Simulation summary

Calculations on Rh2Cu3Zn3 in Pmmm with DFT-r2SCAN yield a maximum ρλ over the transport axes of 14.9 ×10⁻¹⁶ Ω m². With DFT-r2SCAN, we obtain for Ba2MgNpO6 in Fm-3m a density of states effective mass for electrons of 24 m_0, an effective conduction band density of states (300 K) of 3e+21 per cm³, an energy distance to the next-lowest conduction band with the same spin orientation of 0.00 eV, a density of states effective mass of holes of 35 m_0, a valence-band effective DOS at room temperature of 5.2e+21 per cm³ and a ΔE to next VB (same spin) of 0.57 eV. With r2SCAN shifted to the HSE06 gap, we obtain for BaErReN4 in P21/m, No. 11 a refractive index in the long-wavelength limit of 2.36, an ε_∞ of 5.58, a refractive index n (λ = 589 nm) of 2.48, an optical birefringence (λ → ∞) of 0.133, a birefringence at 589 nm of 0.149 and a constringence of 16. Calculations on a neutral Au-on-Ag antisite in Au2AgTe4 in C2/c (28-atom cell, from the pure elements) with DFT-r2SCAN yield a ΔE_f of -0.06 eV.